First-principles data

compound  functional  remark  density [g/cm³]  Young's modulus [GPa]  mean coordination  mean bond length [Å]  formation energy [eV/atom]
melt-quenched amorphous Se46Te24Sb23Ge7  r²SCAN+rVV10  a learned potential made the glass  5.233  19.227  2.487  2.632  -0.105